DFT results

Within PET-MAD-S 1.6+D3(BJ) (machine-learned potential), MgBiSbF8 in #8 (remark: doubtful: the cell and its end members may not have kept one structure) is found to have a mixing energy relative to MgSb2F8 and MgBi2F8 in the C2/m structure of 11.37 meV/atom.